DFT results

Compound	Symmetry	Theory	Remark	Result
BSi2As	I-42d	PET-MAD-S 1.6 (machine-learned potential)	-	unit cell volume 259.7 Å³; number of atoms in the cell 16
Ti4MnAg3	P4/mmm	LDA	doubtful	conventional cell volume (8 atoms) 120.6 Å³; volume per atom 15.08 Å³
PuSn	Fm-3m	HSE06	not the ground state	unit cell volume 263.4 Å³; number of atoms in the cell 8
LaRhAuGa2	P4/nmm	r2SCAN	-	cell volume 199.4 Å³; number of formula units Z 2
W3Te3Se	R-3	r²SCAN+rVV10	-	cell volume (hexagonal axes) 1046 Å³; number of atoms in the cell 42
Ti3VO6	R3	SevenNet-l3i5 (machine-learned potential)	-	cell volume (hexagonal axes, Z = 3) 318.6 Å³; volume per atom 10.62 Å³
Rb2SnMg2Te4	C2/m	r²SCAN+SOC	-	conventional cell volume 659.4 Å³; number of atoms in the cell 18
boron phosphide	P-6m2	GFN1-xTB (tight binding)	doubtful: it relaxed to a cell whose proportions differ from the given one's by over 8%	cell volume 22.03 Å³; number of atoms in the cell 2